First-principles data

Au$_8$Ga [No. 139]; DFT-r2SCAN; unscreened intraband plasma energy: 7.11 eV; minimum unscreened plasma energy over polarizations: 6.92 eV; LSPR quality factor −ε′/ε″ (λ = 633 nm): 2.3; α$_s$ (opaque sample): 22 %; visible transmittance T$_{vis}$ at a film thickness of 10 nm: 48 %; width of the photon-energy range with hyperbolic dispersion: 0.00 eV
Mg4IrCu [I422]; DFT-r2SCAN; unscreened intraband plasma energy: 2.83 eV; minimum unscreened plasma energy over polarizations: 2.65 eV; LSPR quality factor −ε′/ε″ (λ = 633 nm): 0.42; α$_s$ (opaque sample): 34 %; visible transmittance T$_{vis}$ at a film thickness of 10 nm: 29 %; ⟨ε$_2$^inter⟩ (800–2500 nm): 55